{"compound": "triclinic V₃W₃Al", "space_group": "P1̄, #2", "method": "r²SCAN", "electrons per atom (filled shells, V 3d)": 3.9, "band centre from the Fermi level (filled shells, V 3d) [eV]": -1.44, "electrons per atom (filled shells, W 5d)": 5.0, "band centre from the Fermi level (filled shells, W 5d) [eV]": -2.46, "electrons per atom (filled shells, Al 3p)": 2.5, "band centre from the Fermi level (filled shells, Al 3p) [eV]": -3.08}
{"compound": "Sr2GaSiP", "space_group": "P21/m", "method": "r2SCAN+rVV10", "rms displacement along one axis at 298 K (Sr) [Å]": 0.112, "rms displacement along one axis at 298 K (Ga) [Å]": 0.103, "rms displacement along one axis at 298 K (Si) [Å]": 0.109, "rms displacement along one axis at 298 K (P) [Å]": 0.102}
{"compound": "YBiO3", "space_group": "Pnma", "system": "Zr on Y's site, in the growth that favours it most", "method": "r2SCAN with HSE06 band edges", "formation energy with Fermi level at valence band top (charge +1) [eV]": -1.11, "formation energy with Fermi level at valence band top (charge 0) [eV]": 1.79, "formation energy with Fermi level at valence band top (charge -1) [eV]": 4.32}
{"compound": "tetragonal Ba₂IrGaN", "space_group": "P4/mmm, #123", "method": "r2SCAN+rVV10", "states at the Fermi level [per eV per atom]": 0.46}
{"compound": "orthorhombic Mg₂ZnSe₂S", "space_group": "Cmc2₁, #36", "system": "mobile electrons", "method": "HSE06+SOC", "highest power factor over relaxation time (300 K) [×10¹⁰ W/(m K² s)]": 1.9, "highest power factor over relaxation time (600 K) [×10¹⁰ W/(m K² s)]": 5.1, "highest power factor over relaxation time (900 K) [×10¹⁰ W/(m K² s)]": 9.1}
{"compound": "triclinic C₅H₇N₅O₆", "space_group": "P1̄, #2", "method": "HSE", "computed least direct gap [eV]": 4.23, "computed band gap with spin-orbit coupling [eV]": 4.23}
{"compound": "triclinic FeGe₃", "space_group": "P1̄, #2", "method": "r²SCAN", "shear modulus [GPa]": 45}
{"compound": "Sr2YbS3", "space_group": "P-3m1", "method": "HSE", "computed band gap [eV]": 1.21}
{"compound": "Zr₃GeO₈(101) (I4̄2m) with a CdTe(110) (F4̄3m) overlayer", "method": "r2SCAN+rVV10", "work of separation [J/m²]": 0.805, "shortest distance across [Å]": 2.18, "interface dipole [eV]": 0.677}
{"compound": "hexagonal ScNi₂Ga", "space_group": "P6₃/mmc, #194", "method": "r²SCAN", "unscreened plasma energy of free electrons [eV]": 4.87, "least unscreened plasma energy over polarisations [eV]": 3.90, "lowest plasmon [eV]": 14.28, "plasmonic quality −ε1/ε2 at 633 nm": 0.28, "sunlight absorbed by an opaque piece [%]": 40, "daylight through a 10 nm film [%]": 33}
{"compound": "tetragonal Ba₂CuO₂I₂", "space_group": "I4/mmm, #139", "method": "r2SCAN+rVV10", "magnetic moment [μB/atom]": 0.00}
{"compound": "double perovskite Ba₂ScTaO₆", "space_group": "Fm3̄m, #225", "system": "at 300 K", "method": "r²SCAN", "frequency below which heat is carried (50%) [cm-1]": 81, "frequency below which heat is carried (90%) [cm-1]": 282}
{"compound": "Zr2TiS6", "space_group": "C2/m", "system": "sheet, 1 layer", "method": "HISS", "surface electron affinity [eV]": 5.33}
{"compound": "bixbyite-type Cr₂O₃", "method": "r2SCAN+U", "elastic constant (C11) [GPa]": 353, "elastic constant (C12) [GPa]": 152, "elastic constant (C44) [GPa]": 127}
{"compound": "orthorhombic Sr₂MoO₄", "space_group": "Immm, #71", "method": "r2SCAN+U", "elastic constant (C44) [GPa]": 66.4, "elastic constant (C55) [GPa]": 61.9, "elastic constant (C66) [GPa]": 56.0}
{"compound": "monoclinic Na₂GeS₃", "space_group": "P2₁/c, #14", "system": "at 300 K", "method": "r²SCAN", "median free path (heat carriers) [nm]": 14, "median speed (heat carriers) [km/s]": 2.1, "median lifetime (heat carriers) [ps]": 6.2}
{"compound": "cubic PtSbTe(001)", "space_group": "P2₁3, #198", "system": "6.5 Å film", "method": "r²SCAN", "remark": "doubtful: the cells may differ in a second way, such as a distortion that only some of them made, so their differences needn't come from the stated change", "surface energy [J/m2]": 0.51}
{"compound": "Ni7Cu2", "space_group": "C2/m", "method": "HSE", "remark": "doubtful: the cell isn't fully relaxed", "formation energy [eV/atom]": -0.02}
{"compound": "trigonal ScAl₃B₂N₆", "space_group": "P3m1, #156", "system": "at 10 GPa", "method": "SCAN", "hole mass (harmonic mean over directions) [m_e]": 0.955}
{"compound": "rhombohedral SrMgPdGa", "space_group": "R3m, #160", "method": "r²SCAN", "shear modulus [GPa]": 20.3, "Young's modulus [GPa]": 53.0, "Poisson ratio": 0.31, "density [g/cm³]": 4.82, "hydrostatic bulk modulus [GPa]": 44.0, "universal anisotropy index": 1.2}
{"compound": "orthorhombic Pd₄In₃Ga₄", "space_group": "Immm, #71", "method": "r²SCAN", "colour CIELAB (L*)": 83, "colour CIELAB (a*)": 2, "colour CIELAB (b*)": 1, "colour CIELAB (C*)": 2}
{"compound": "tetragonal TiRh₅Zn₂", "space_group": "I4/mmm, #139", "method": "r²SCAN", "remark": "metallic, and in good metals electrons carry most of the heat", "bulk over shear modulus": 2.14, "longitudinal sound speed [km/s]": 5.81, "transverse sound speed [km/s]": 3.12, "mean sound speed [km/s]": 3.48, "Debye temperature [K]": 433, "minimum lattice thermal conductivity [W/(m K)]": 1.2}
{"compound": "tetragonal CaTiIrAl", "space_group": "P4̄2m, #111", "method": "HSE", "computed band gap [eV]": 0.48}
{"compound": "orthorhombic PdSiSO₂", "space_group": "Pmma, #51", "system": "at 4 GPa", "method": "PBEsol+DMFT", "largest lasting moment of a d shell in the paramagnet [μB]": 0.018, "largest instantaneous moment of a d shell [μB]": 0.832}